Crystal, Space group, Case, Theory, Remark, Result
La4Cu3Bi8, P-4m2, "La vacancy diffusion, path: the easiest", r2SCAN+rVV10 on a learned potential's paths, -, migration barrier E_m 2.64 eV
monoclinic ZrO2, -, "Zr vacancy diffusion, -4 charge state", RPA+ on HSE06's orbitals, not checked against measurements, migration barrier for the second-shortest hop (3.44 Å) 2.95 eV
zinc-blende BAs, -, "interstitial P diffusion, -1 charge state", CCSD(T) embedded in RPA+, "HSE06's own value at that k-point differs by 0.33 eV from that with the cell's usual sampling, so the defect's levels disperse or its state differs; The region's orbitals weren't clearly set apart from the rest in both structures, so the two regions may not be alike; this method missed its lab check", energy barrier for migration in three dimensions 1.61 eV
4H-SiC, -, "interstitial In diffusion, +1 charge state", r²SCAN, this method missed its lab check, migration barrier in the (0 0 1) plane 3.24 eV